First-principles data

Task: estimate the MACE-MPA-0 (machine-learned potential) result for ScZn2SbO6 in Fm-3m.
Answer: cell volume V (Z = 4) 504.1 Å³

Task: estimate the r2SCAN result for YSc2InAs4 in I4/mmm.
Answer: cell volume V 359.7 Å³, number of atoms in the cell 16 and volume per atom 22.48 Å³

Task: estimate the PET-MAD-S 1.6 (machine-learned potential) result for post-perovskite MgGeO3 in Cmcm.
Answer: cell volume V 182.3 Å³ and number of formula units Z 4

Task: estimate the MACE-MPA-0 (machine-learned potential) result for Pt4AgTi4Cu in Pmm2.
Answer: cell volume V 155.7 Å³, number of formula units Z 1 and volume per atom 15.57 Å³

Q: What does r2SCAN give for Ca2InS4 in P-1?
A: The cell volume V (Z = 4) is 661.9 Å³.

Task: estimate the r2SCAN result for antiperovskite Ni3CdC.
Answer: cell volume V 55.95 Å³ and number of atoms in the cell 5

Q: What does SevenNet-0 (machine-learned potential) give for As2TlO4F in C2/m (remark: doubtful: it relaxed to a cell whose proportions differ from the given one's by over 8%)?
A: The cell volume V is 227.1 Å³ and the number of atoms in the cell is 16.

Q: What does PBE give for TaMo in Pm-3m?
A: The cell volume V (2 atoms) is 33.76 Å³.

Task: estimate the r2SCAN+rVV10 result for Cr2SiBi in P4/nmm.
Answer: cell volume V (80 atoms) 1389 Å³ and volume per atom 17.36 Å³

Task: estimate the PBE result for AlInO3 in R3c.
Answer: cell volume V (hexagonal axes, 30 atoms) 317.7 Å³ and volume per atom 10.59 Å³

Q: What does LAK give for KMgAlP2 in C2/m?
A: The cell volume V is 477.4 Å³, the number of formula units Z is 4 and the volume per atom is 23.87 Å³.

Task: estimate the r2SCAN result for CaCoRhP2 in I-4m2.
Answer: cell volume V 149.8 Å³ and number of formula units Z 2

Q: What does PET-MAD-S 1.6 (machine-learned potential) give for Sn5Ge3Si2 in Cm?
A: The cell volume V is 565.1 Å³, the number of formula units Z is 2 and the volume per atom is 28.25 Å³.

Task: estimate the PBEsol result for wurtzite GaAs.
Answer: cell volume V (4 atoms) 92.05 Å³

Q: What does GFN1-xTB (tight binding) give for SnBi2Te4 in I-4m2?
A: The cell volume V is 424.6 Å³, the number of formula units Z is 2 and the volume per atom is 30.33 Å³.

Q: What does LDA give for HfZrO2STe in P2_1?
A: The cell volume V (12 atoms) is 194.0 Å³.